Formula	Symmetry	System	Method	Remark	Result
La2Rh4AgSb3	P-4m2	-	r²SCAN	-	plasma frequency 3.04 eV; rms Fermi velocity 4.32 ×10⁵ m/s; resistivity times mean free path 24.9 ×10⁻¹⁶ Ω m²; lowest plasma frequency 2.41 eV; highest plasma frequency 3.31 eV; resistivity times mean free path along best axis 20.1 ×10⁻¹⁶ Ω m²
Bi4BaO6Cl2	#139	-	HSE06	-	calculated band gap 0.41 eV
MgCl2(0001) (P-3m1) on MgH2(110) (P4_2/mnm)	-	-	r²SCAN+rVV10 with HSE06 band edges	-	valence offset (film less substrate) -1.90 eV; conduction offset (film less substrate) 0.223 eV
SnPu3Rb3Te8	#166	-	r²SCAN+rVV10	-	states at Fermi level with spin-orbit coupling 0.88 per eV per atom
GaIrCoY2	#44	iridium-193 Mössbauer spectra	r²SCAN	-	isomer shift against Ir metal (Ir) 1.78 mm/s
La2Te4O11	#15	-	HSE06	-	calculated band gap 4.70 eV
Pd2TaTi	#123	-	r²SCAN	-	colour CIELAB (L*) 80; colour CIELAB (a*) 2; colour CIELAB (b*) 11; colour CIELAB (C*) 11
GaZn2Ag4	#65	-	HSE03	-	calculated band gap 0.00 eV
CsCuPSe3	P21/c	-	r²SCAN+rVV10	-	formation energy -0.64 eV/atom
cubic Mg3P2	-	(211) face, terminated by half a plane of Mg2P2, with MgP beneath, from the bulk band edges	HSE06	-	surface ionization energy 5.85 eV
ScSeS	#4	(100) face, 3.7-Å-thick slab	r²SCAN+D3(BJ)-ATM	doubtful: it includes the strain energy of another functional's geometry	surface energy 0.65 J/m2
BiBa4PO	#107	conduction electrons	r²SCAN + SOC	The undoped crystal's own electrons and holes change the coefficient by 10 μV/K or more up to 10¹⁸ per cm³ at 600 K and up to 10¹⁹ at 900 K, and the second set's often at heavier doping and lower temperature too. Those values hang on the gap, and on giving electrons and holes the same relaxation time. r2SCAN usually makes a gap too narrow. HSE06 gives these bands a gap of 0.69 eV	Seebeck coefficient at 900 K (doping 1e+18 per cm³) -164 μV/K; Seebeck coefficient at 900 K (doping 1e+19 per cm³) -304 μV/K; Seebeck coefficient at 900 K (doping 1e+20 per cm³) -158 μV/K; Seebeck coefficient at 900 K (doping 1e+21 per cm³) -83 μV/K
Mn8V7Si	#166	-	r²SCAN	-	density 6.51 g/cm³; energy above competing phases 2 meV/atom; cohesive energy 4.23 eV/atom; states at Fermi level 0.44 per eV per atom
BaP	#189	-	r²SCAN and r²SCAN+rVV10	-	electronic permittivity 7.14; ionic permittivity 6.62; refractive index 2.67; birefringence 0.376; reflectance below the gap 0.207; electronic polarisability 10.6 Å³ per formula unit
SrTeF6	C2/m	-	PBEsol+D3(BJ)	-	calculated smallest direct gap 4.432 eV
PuSrK2O4	#10	-	r²SCAN	-	electron mass (at 10° from a) 2.4 m_e; electron mass (along b) 6.0 m_e; electron mass (at 10° from the normal to the ab plane) 11 m_e
WPO4F	#15	-	r²SCAN+U	-	hole mass (at 7° from the normal to the ab plane) 7.9 m_e; hole mass (along b) 8.4 m_e; hole mass (at 7° from a) 26 m_e
NiAs-type CuSn	#194	-	PET-OMat-S (machine-learned potential)	-	lowest optical phonon at the zone centre (negative if imaginary) 100.4 cm⁻¹
SnPd2P	#62	-	r²SCAN	-	states at the Fermi level per eV per atom of its element (Pd 4d) 0.17; states at the Fermi level per eV per atom of its element (Sn 5s) 0.047; states at the Fermi level per eV per atom of its element (Sn 5p) 0.27; states at the Fermi level per eV per atom of its element (P 3p) 0.32
V2GaS4	#44	-	HSE06	-	calculated band gap 0.58 eV
3C-SiC	-	Ni_i diffusion, neutral charge state	RPA+ on HSE06's orbitals	this method missed its lab check	migration barrier (in all three dimensions) 2.43 eV
OsCdBr6	#12	-	r²SCAN+rVV10	-	magnetic moment 0.00 μB/atom
ThNCl	#129	at 600 kelvin	r²SCAN	-	lattice thermal conductivity (a) 5.5 W/(m K); lattice thermal conductivity (b) 5.5 W/(m K); lattice thermal conductivity (c) 0.94 W/(m K)
Cu5Pt3	#166	Ga_Pt, substitution level 1/12	r²SCAN	-	lattice constant a 5.373 Å; lattice constant c 12.68 Å; mean distance from the doped site to its 12 nearest neighbours 2.632 Å; change in volume per atom -0.412 %